DFT results

tetragonal barium iridium oxide (Ba2IrO4) in I4/mmm; r²SCAN; unit cell volume 216.1 Å³; number of formula units Z 2
Ti6In2N in P-3m1; PET-OMat-S (machine-learned potential); unit cell volume (Z = 1) 147.5 Å³
B2 AuY in Pm-3m; RPBE; unit cell volume (2 atoms) 48.21 Å³
AlB3N4 in Imm2; PBE+D3(BJ); unit cell volume 164.5 Å³; number of atoms in the cell 16; volume per atom 10.28 Å³